r²SCAN gives NiAs-type MnSe a cell volume of 78.96 Å³, a number of formula units Z of 2 and a volume per atom of 19.74 Å³.
r²SCAN predicts that the Mn-Ga compound MnGa4 (Im-3m, No. 229) has a cell volume of 172.7 Å³, a number of atoms in the cell of 10 and a volume per atom of 17.27 Å³.